formula	symmetry	case	theory	remark	result
Ca₂Si₅N₈	Cc, #9	-	r2SCAN meta-GGA	-	B/G ratio 1.80; longitudinal speed of sound 9.98 km s⁻¹; transverse wave speed c_T 5.63 km s⁻¹; mean acoustic wave velocity 6.27 km s⁻¹; Debye temperature T_D 815 K; minimum lattice thermal conductivity 2.3 W/m-K
Ag₄GeTe₃	Cc, #9	-	r2SCAN+rVV10 shifted to the HSE06 gap	-	refractive index n (λ → ∞) 4.56; ε_∞ 20.8; index of refraction n for 589 nm light 3.52; long-wavelength birefringence 0.887; Δn(589 nm) 0.368; direct optical absorption onset E_onset at 1 μm⁻¹ 0.69 eV
InPt₅As	P4/mmm, #123	-	PBEsol+SOC	-	maximum phonon energy 30 meV
Cs2Au3H6	C2/m	-	r2SCAN meta-GGA	-	ε_1 at 633 nm 3.4; imaginary dielectric function ε_2(633 nm) 1.0
AuBa₂TeSe₅	Cmc2₁, #36	-	r2SCAN+rVV10	-	V_zz at the Te nucleus -12.7 ×10²¹ V/m²; EFG asymmetry (Te) 0.64
Ti₃CaN₄	P6₃/mmc, #194	-	r2SCAN meta-GGA	-	modulus of elasticity in shear 166 GPa; Young's modulus E 405 GPa
RuBi₂AgO₆	R3, #146	-	r2SCAN meta-GGA	-	modulus of the Ru atomic spin moment with SO coupling 1.38 μB
InLu₃S	Pm3̄m, #221	-	LAK	-	formation energy -0.82 eV per atom
SnMn₃	-	(101̄0) thin film, ca. 9 Å thick, outermost tin exchanged for platinum	GGA-PBEsol	doubtful	density of states N(E) averaged over approximately E_F ± 0.2 eV 1.152 states/eV per atom; spin polarization ratio near the Fermi energy 7.02 %; largest single-site spin moment (m_max) 3.051 μB
ordered Cd₀.₈Hg₀.₂S₀.₂Te₀.₈	Cm, #8	-	PET-OMAD-S (machine-learned potential)	-	G_VRH 13.84 GPa; E_Hill 37.50 GPa; Poisson's ratio (Hill) 0.354; polycrystalline longitudinal elastic wave velocity v_l 3.159 km s⁻¹; shear sound speed (polycrystalline) 1.500 km s⁻¹; Debye temperature from elastic constants 157.9 K
ordered In₀.₆Al₀.₄P₀.₈As₀.₂(010) surface	Imm2, #44	8.1 Å thick layer	HSE06 hybrid DFT	-	calculated E_gap 1.72 eV
RbAuF₄ (rubidium tetrafluoroaurate)	I4/mcm, #140	hole transport	r2SCAN+SOC	The holes are so heavy that they may hop rather than move in bands, which the calculation assumes	thermoelectric power (TEP) at 600 K with doping of 1e+18 per cubic centimetre 834 μV/K; thermoelectric power (TEP) at 600 K with doping of 1e+19 per cubic centimetre 636 μV/K; thermoelectric power (TEP) at 600 K with doping of 1e+20 per cubic centimetre 437 μV/K; thermoelectric power (TEP) at 600 K with doping of 1e+21 per cubic centimetre 235 μV/K